Calculated properties

Compound; Space group; Functional; Result
Ag3VSe4; P-43m; r²SCAN; "volume of the unit cell 233.9 Å³; number of formula units Z 1"
hexagonal ReSeTe; P6₃mc; PBE+D3(BJ); "volume of the unit cell 127.0 Å³; number of formula units Z 2"
ZnPd3O7; P-1; r²SCAN; "volume of the unit cell 256.1 Å³; number of atoms in the cell 22; volume per atom 11.64 Å³"
NiAu2Zn; P4/mmm; r²SCAN; volume of the unit cell (Z = 1) 58.60 Å³
Ga2Al2PSbAs2; Fmm2; LDA; "volume of the unit cell 744.8 Å³; number of formula units Z 4"
trigonal ordered VS₀.₅SeTe₀.₅; P3m1; HSE06+D3(BJ); volume of the unit cell (6 atoms) 120.0 Å³
alpha-YC₂; -; GGA-PBEsol; "volume of the unit cell (6 atoms) 80.76 Å³; volume per atom 13.46 Å³"
tetragonal La₂Pt₄Ga₃Sb; P4̄m2; r²SCAN; "volume of the unit cell (10 atoms) 203.6 Å³; volume per atom 20.36 Å³"
tetragonal NaCuTe; P4/nmm; r²SCAN; "volume of the unit cell 134.5 Å³; number of atoms in the cell 6; volume per atom 22.41 Å³"
tetragonal KMn₂Bi₂; I4/mmm; r2SCAN+rVV10; "volume of the unit cell 285.5 Å³; number of atoms in the cell 10"
AgAlGeSe4; I-4; r2SCAN+rVV10; "volume of the unit cell 356.2 Å³; number of atoms in the cell 14"
gamma-CuI; -; revPBE+D3; "volume of the unit cell (Z = 4) 209.3 Å³; volume per atom 26.16 Å³"
tetragonal ZrSiSe; P4/nmm; rev-vdW-DF2; "volume of the unit cell 111.0 Å³; number of atoms in the cell 6"
orthorhombic Au₃Cu₅; Cmmm; r²SCAN; volume of the unit cell (16 atoms) 221.6 Å³
CaLaPtGe; Amm2; r²SCAN; "volume of the unit cell 202.6 Å³; number of formula units Z 2"
hexagonal Sc₃GaN; P6₃/mmc; MACE-MPA-0 (machine-learned potential); "volume of the unit cell (Z = 2) 173.9 Å³; volume per atom 17.39 Å³"